formula; space group; case; theory; remark; result
YAgP2Se6; P-31c, #163; -; r²SCAN and r²SCAN+rVV10; -; highest polar LO phonon frequency 453 cm⁻¹
Sr2Pd4AlSn3; P-4m2; -; DFT (r2SCAN); -; "modulus of elasticity in shear 21.5 GPa; elastic modulus 59.3 GPa; ν 0.38; volumetric mass density 7.27 g/cm3; bulk modulus of elasticity 82.2 GPa; elastic anisotropy (universal index) 0.46"
V3Cr2Ru3; Immm, #71; -; DFT (r2SCAN); -; DOS(EF) 0.76 per eV per atom
(0 1 1) CuPdRhS4 surface; Imma, #74; terminated by half a plane of Pd, with Cu beneath; DFT (r2SCAN); -; scalar surface stress ½ Tr f (positive if tensile) -0.3 N/m
ordered Ba1.5Sr1.5BiN; P6_3/mmc, #194; -; r²SCAN+rVV10; -; "ΔE_hull 11 meV per atom; cohesive energy 3.81 eV/atom; volumetric mass density 6.06 g/cm3; formation energy E_f calculated with spin–orbit coupling (SOC) -1.074 eV/atom"
Ta2ZrC3; Immm, #71; -; hybrid DFT (HSE06); -; theoretical band gap 0.00 eV
NaSrSb; P-62m, #189; -; hybrid DFT (HSE06); -; theoretical band gap 1.58 eV
Lu2CuPo2O6(SO4)2; P-1, #2; -; r²SCAN+U; -; "modulus of the sulfur nuclear quadrupole coupling e²Qq/h 1.97 MHz; highest ν_NQR(S) 0.991 MHz"
FrKF2; R-3m, #166; -3.6% (0001) biaxial strain; DFT-PBEsol; -; "lowest q = 0 optical phonon frequency ν_opt (minus sign if imaginary) 65.10 cm⁻¹; mean electronic dielectric constant ε∞ 2.471; isotropically averaged refractive index n(λ → ∞) 1.572; linear birefringence (e-ray index minus o-ray index) -0.044"
Ni2RuRh; I-4m2, #119; -; DFT (r2SCAN); -; "ε2 at 0.5 eV excluding the intraband (Drude) term 120; ε2 at 0.75 eV excluding the intraband (Drude) term 90; ε2 at 1 eV excluding the intraband (Drude) term 82; ε2 at 1.25 eV excluding the intraband (Drude) term 80; ε2 at 1.5 eV excluding the intraband (Drude) term 76; ε2 at 2 eV excluding the intraband (Drude) term 41"
melt-quenched amorphous Hf0.89Zr0.11Ox; -; -; r²SCAN+rVV10; a learned potential made the glass; "average Hf Born effective charge Z* 5.00 e; average O Born effective charge Z* -2.51 e; average Zr Born effective charge Z* 5.19 e"
KCu(SO4)2; C2/m, #12; -; DFT (r2SCAN); -; "ΔE_hull 46 meV per atom; cohesive energy 4.18 eV/atom; volumetric mass density 3.03 g/cm3"